First-principles data

- Si-C-H-O glass (19 at.% C, 16 at.% H and 7 at.% O, balance Si, 2.457 g/cc): r²SCAN+rVV10 (remark: a learned potential made the glass) Cahill-Pohl minimum thermal conductivity at 300 K 1.3 W/(m K), Cahill-Pohl minimum thermal conductivity at high temperature 1.8 W/(m K), longitudinal speed of sound 8.17 km/s, transverse speed of sound 4.85 km/s